When Y2ScIrGa3Ge2 [Amm2] is calculated with DFT (r2SCAN), the N(EF) including spin-orbit coupling is 0.24 per eV per atom.
We ran DFT (r2SCAN) on La₂PtCu [P2₁/m] and found that its bare Drude plasma energy is 4.06 eV, its smallest principal value of unscreened ħω_p is 3.76 eV, its ħω of the lowest plasmon is 11.80 eV, its −ε1/ε2 at 633 nm is 0.34, its solar absorptance at zero transmittance is 41 % and its visible transmittance T_vis at a film thickness of 10 nm is 39 %.
When LaMoRuP₂ [I4̄m2] is calculated with DFT (r2SCAN), the number of 5d electrons per lanthanum atom in filled states is 2.1, the occupied La 5d band center relative to the Fermi level is -2.75 eV, the number of 4f electrons per lanthanum atom in filled states is 0.2, the occupied La 4f band center relative to the Fermi level is -1.82 eV, the number of 4d electrons per molybdenum atom in filled states is 5.6 and the occupied Mo 4d band center relative to the Fermi level is -2.50 eV.
We ran vdW-DF on ordered KRbTe₀.₅Se₀.₅ [Imma] (remark: doubtful: it includes the strain energy of another functional's geometry) and found that its formation energy from the elements is -1.24 eV per atom.